DFT results

Sc$_2$SnS$_5$ [C2/m, #12], (2 0 1)-oriented surface by r²SCAN => surface energy per unit area 0.37 J m-2
Cd$_4$Se$_3$S [Pmn2$_1$, #31], (2 3 0)-oriented surface by r2SCAN+rVV10 => surface energy per unit area 0.46 J m-2
Sc2N [P63mc], (11-20) surface, 8.0 Å film by PBEsol (remark: doubtful: the cells may differ in a second way, such as a distortion that only some of them made, so their differences needn't come from the stated change) => surface energy per unit area 1.76 J m-2
Li$_2$InGaSe$_4$ [I$\bar{4}$, #82], (1 0 0)-oriented surface by r2SCAN+rVV10 => surface energy per unit area 0.70 J m-2
WOs [Pmma, #51], (0 1 1)-oriented surface by r²SCAN => surface energy per unit area 2.93 J m-2
Cu$_3$MnS$_4$ [I$\bar{4}$2m, #121], (0 0 1)-oriented surface, top layer half a plane of Cu, then 2 S by r²SCAN => surface energy per unit area 0.61 J m-2
MnIr$_4$ [I4/m, #87], (1 1 0)-oriented surface, thickness t = 12.7 Å by r²SCAN (remark: not the ground state) => surface energy per unit area 3.22 J m-2
Sr$_5$Nb$_4$O$_{15}$ [P$\bar{3}$c1, #165], (0001)-oriented surface, top layer Sr, then 3 O by r²SCAN => surface energy per unit area 0.78 J m-2